DFT results

With r2SCAN+rVV10, we obtain for CdAt2 (R-3m, rhombohedral) a formation energy per atom of -0.52 eV atom⁻¹.

With r²SCAN, we obtain for KNa2As (Pmmn, orthorhombic) a highest Gamma-point phonon wavenumber of the calculated cell of 220.8 cm^-1.